HSE06 gives Sn3Pb2Si3 (Amm2) (at 2 GPa) a volume per atom of 29.1 A^3/atom. r2SCAN+U gives KLi$_{3}$Cu$_{4}$F$_{12}$ (C2/m, monoclinic) a volume per atom of 11.0 A^3/atom.